Compound & Space group & Method & Remark & Bulk modulus divided by modulus of rigidity & Longitudinal elastic wave velocity (v_l) [km s⁻¹] & Transverse acoustic velocity [km s⁻¹] & Average acoustic velocity [km s⁻¹] & θ_D [K] & Theoretical minimum κ_L [W/m·K] \\
\hline
cubic BiLa7 & Fm-3m & DFT (r2SCAN) & metallic, and in good metals electrons carry most of the heat & 1.62 & 2.85 & 1.66 & 1.84 & 169 & 0.33 \\
monoclinic Cu3SrP2 & C2/m & DFT (r2SCAN) & metallic, and in good metals electrons carry most of the heat & 1.43 & 4.71 & 2.84 & 3.14 & 370 & 0.91 \\
tetragonal Zn4AgCa2Ge3 & P-4m2 & DFT (r2SCAN) & metallic, and in good metals electrons carry most of the heat & 1.94 & 4.52 & 2.50 & 2.79 & 311 & 0.74 \\
rhombohedral ZnPdMgBa & R3m & DFT (r2SCAN) & metallic, and in good metals electrons carry most of the heat & 2.89 & 3.38 & 1.64 & 1.85 & 185 & 0.42 \\
Al2TiO5 & Cmc21 & DFT (r2SCAN) & - & 2.06 & 9.68 & 5.25 & 5.86 & 805 & 2.4 \\
La2ZnGe & P21/m & DFT (r2SCAN) & - & 1.85 & 3.86 & 2.16 & 2.40 & 238 & 0.50 \\
CrAsO4 & Pnma & r2SCAN+U & - & 1.63 & 6.49 & 3.77 & 4.18 & 556 & 1.6 \\
rhombohedral Zn17MgLa & R3m & DFT (r2SCAN) & metallic, and in good metals electrons carry most of the heat & 1.87 & 4.47 & 2.50 & 2.78 & 330 & 0.84 \\